{"compound": "SiC(110) (F4̄3m)/cubic ZnS(110) stack", "method": "r2SCAN+rVV10", "W_sep [J/m²]": 1.60, "smallest cross-interface atomic separation [Å]": 1.87, "interface dipole Δ [eV]": 0.372}
{"compound": "V₅B₆", "space_group": "Cmmm", "method": "r²SCAN", "phonon energy at which the cumulative resistivity at 77 K reaches 50% of its total [meV]": 35}
{"compound": "Cd2TeSSe4", "space_group": "C2/m", "system": "1 + 1 superlattice", "method": "PBEsol", "volume [Å³/atom]": 23.9}
{"compound": "Hf₂ZrPtAu₂Al₃", "space_group": "Amm2", "method": "r²SCAN", "shear modulus G [GPa]": 78.7, "modulus of elasticity in tension [GPa]": 202, "negative ratio of transverse to axial strain": 0.29, "ρ [g/cm^3]": 11.5, "bulk modulus [GPa]": 158, "universal anisotropic index": 0.31}
{"compound": "Zr₅Sb₃S(112̄2) slab", "space_group": "P6₃/mcm", "system": "terminated by Sb over 2 Zr", "method": "r²SCAN", "mean tensile surface stress (τ11 + τ22)/2 [N/m]": 1.5}
{"compound": "Cs₃Pb₂CuCl₉", "space_group": "P3̄m1", "method": "r2SCAN+rVV10", "dNN(Cu–Cl) [Å]": 2.43, "dNN(Pb–Cl) [Å]": 2.79, "dNN(Cs–Cl) [Å]": 3.77}
{"compound": "rutile germanium dioxide", "system": "germanium monovacancy", "method": "r2SCAN with HSE06 band edges", "transition level ε(3-/4-) measured from the VBM [eV]": 2.56, "transition level ε(3-/4-) measured down from the CBM [eV]": 1.17}
{"compound": "SrRhSn₄(010) slab", "space_group": "Cmcm", "method": "RPBE", "γ_surf [J/m²]": 0.34}